hybrid DFT (HSE06) run on Mg2Zn2S3Se (space group No. 160) finished: strong-absorption onset (α = 10 μm⁻¹) = 4.602 eV, reflectivity R(λ = 589 nm) = 14.63 %, real refractive index (589 nm) = 2.239, extinction coefficient k at 589 nm = 0.000, real refractive index (193 nm) = 3.080, extinction coefficient k at 193 nm = 1.321
r2SCAN+rVV10 run on PtSbTe (space group No. 31) finished: Fermi-level density of states g(E_F) in the presence of SOC = 0.55 per eV per atom
DFT (r2SCAN) run on Hf4PdZn (space group Cmmm) finished: avg. Im ε_inter for λ from 800 to 2500 nm = 39
DFT (PBEsol) run on ilmenite-type ZnSnO3, -1.5% (0001) biaxial strain finished: minimum optical phonon frequency ω_min at the Γ point (imaginary modes negative) = 118.4 cm⁻¹, mean electronic dielectric constant ε_∞ = 4.755, polarization-averaged long-wavelength refractive index = 2.181, birefringence Δn (n_e − n_o) = -0.057
hybrid DFT (HSE06) run on WSnSeS3, isolated sheet finished: density of states within about 0.2 eV of the Fermi energy = 0.163 states/eV per atom
DFT (r2SCAN) run on RbK(OH)Cl (space group No. 11) finished: b-axis hole mass m_h,b = 11 m0
r2SCAN+U run on PdWO4 (space group P-1) finished: bulk modulus B_0 = 108 GPa
r2SCAN+rVV10 run on La2AgSb (space group No. 123) finished: Fermi-level density of states g(E_F) in the presence of SOC = 0.68 per eV per atom
DFT (r2SCAN) run on TbMnSi (space group Pnma) finished: spectral reflectance R(λ) at 450 nm = 46 %, spectral reflectance R(λ) at 550 nm = 46 %, spectral reflectance R(λ) at 633 nm = 44 %, spectral reflectance R(λ) at 650 nm = 45 %
DFT (PBE) run on claudetite I (As2O3) finished: ΔH_f = -1.2 eV atom⁻¹; vs observed: formation enthalpy = -1309.6 kJ/mol for As4O6 (monoclinic, 298 K)
DFT (r2SCAN) run on Ba3Yb4O9 (space group No. 146) finished: unsigned on-site spin magnetic moment (Yb, w/ SOC) = 0.85 μB, net spin magnetic moment including spin–orbit interaction = 3.66 μB per formula unit
DFT (r2SCAN) run on FePd5Ga2 (space group Pbam) finished: Fe–Pd nearest-neighbor distance = 2.56 Å, Pd–Ga nearest-neighbor distance = 2.60 Å
r2SCAN+rVV10 run on IrAs3 (110) with a Zr (0001) overlayer finished: minimum interfacial distance = 2.60 Å, interface dipole = -0.246 eV
r2SCAN+SOC run on Ca3PbH2 (space group Cmcm), electrons (remark: The undoped crystal's own electrons and holes change the coefficient by 10 μV/K or more up to 10¹⁸ per cm³ at 300 K, up to 10¹⁹ at 600 K and up to 10¹⁹ at 900 K, and the second set's often at heavier doping and lower temperature too. Those values hang on the gap, and on giving electrons and holes the same relaxation time. r2SCAN usually makes a gap too narrow. HSE06 gives these bands a gap of 0.26 eV) finished: Seebeck coefficient at 300 K and a carrier concentration of 1e+18 cm⁻³ = -263 uV/K, Seebeck coefficient at 300 K and a carrier concentration of 1e+19 cm⁻³ = -183 uV/K, Seebeck coefficient at 300 K and a carrier concentration of 1e+20 cm⁻³ = -54 uV/K
DFT (r2SCAN) run on LiCo6P4 (space group P-6m2) finished: room-temperature resistivity = 60 μΩ·cm
HISS run on MgCdY6Al4 (space group No. 123), (2,2) superlattice finished: computed band gap = 0.0 eV
r2SCAN+U+rVV10 run on TlWH2Cl8 (space group No. 2) finished: convex hull distance ΔE_hull = 13 meV per atom, volumetric mass density = 4.06 g cm⁻³
r2SCAN+rVV10 run on MoSe2 (0001) with a BaSi2O5 (100) overlayer finished: ideal work of separation = 0.267 J m-2, minimum interfacial distance = 3.45 Å, interface dipole = -0.238 eV
r2SCAN with HSE06's shift run on a-(Al2O3)0.199(Ta2O5)0.043(TeO2)0.758 (remark: a learned potential made the glass) finished: computed Tauc gap = 4.00 eV, optical constant n at 633 nm = 1.986
r2SCAN+rVV10 with HSE06 band edges run on TeSe5 (space group No. 5), selenium monovacancy (V(Se)), 4c (0.11, 0.61, 0.34) (remark: further charges may be stable) finished: 0–0 transition energy for hole capture starting from charge state -2 = 0.76 eV
HSE12 run on Ti4AlSiC2 (11-20) surface (space group No. 187), 7.6-Å-thick slab (remark: doubtful: it includes the strain energy of another functional's geometry) finished: surface energy = 2.7 J m-2
r2SCAN+SOC run on MgHfPtPd (space group F-43m), (110) surface, 9.1 Å film (remark: doubtful) finished: density of states within about 0.2 eV of the Fermi energy = 0.588 states/eV per atom
r2SCAN with HSE06 band edges run on aragonite-type BaCO3, potassium dopant on a barium site (K(Ba)) (remark: further charges may be stable) finished: full width at half maximum of the emission band at 300 K for electron capture at charge 0 = 0.68 eV
DFT (r2SCAN) run on La2Ni3AlGe4 (space group No. 115) finished: ρλ along the worst axis = 40.2 ×10⁻¹⁶ Ω m²
DFT (r2SCAN) run on monoclinic CoSb2 (space group P21/c) finished: ρλ along the worst axis = 208 ×10⁻¹⁶ Ω m²
HSE06 with r2SCAN's spin-orbit shift run on 1L-PtTeSe/1L-GaGeTe finished: computed bandgap of the bottom layer = 1.585 eV, computed bandgap of the top layer = 1.131 eV
DFT (r2SCAN) run on LaPtTe (space group No. 187) (remark: without LO-TO splitting) finished: ω_max(Γ) = 174 cm⁻¹
DFT (r2SCAN) run on KCr5Se8 (space group No. 12) finished: Cr–Se nearest-neighbor distance = 2.49 Å, K–Se nearest-neighbor distance = 3.47 Å
r2SCAN+rVV10 run on K3Sb (0001) with a NiSb2 (010) overlayer (remark: this method failed a lab check: work of separation) finished: ideal work of separation = 0.858 J m-2
r2SCAN+rVV10 run on K3GdBr3Cl3 (space group No. 4) finished: bulk modulus B_0 = 17 GPa
hybrid DFT (HSE06) run on Nb3VS6 (space group No. 182) finished: largest eigenvalue of the hole effective mass tensor = 0.17 m0, effective hole mass for density of states calculations = 0.12 m0, 300 K effective density of valence-band states N_V = 1.1e+18 per cm³
r2SCAN+rVV10 run on PbLaInCl6 (space group No. 163) finished: atomic volume = 34 A^3/atom